DFT results

According to r2SCAN+rVV10, C18H12N2O2Pt (#14) has a hole effective mass along b of 1.5 m_e.